triclinic YScTe2S2 (P1, no. 1)
functional: r2SCAN
conventional cell volume (Z = 1): 158.0 Å³

trigonal Ta2NbCr3N6 (P31m, no. 157)
functional: PBEsol
conventional cell volume (12 atoms): 136.6 Å³

NaAlH4 (P-6)
functional: r2SCAN
conventional cell volume (6 atoms): 81.78 Å³

LaCoRuP2 (I-4m2)
functional: r2SCAN
conventional cell volume (Z = 2): 169.3 Å³

HfNi3H4 (P63mc)
functional: r2SCAN
conventional cell volume (Z = 2): 127.4 Å³

HfZr3C2N2 (Cmmm)
functional: AM05
conventional cell volume (16 atoms): 193.6 Å³

tetragonal TiMoCo2Si2 (I-42d, no. 122)
functional: r2SCAN+rVV10
conventional cell volume: 331.2 Å³
number of atoms in the cell: 24
volume per atom: 13.80 Å³

monoclinic Cu2CdSiTe3Se (Cm, no. 8)
functional: r2SCAN+rVV10
conventional cell volume (16 atoms): 417.9 Å³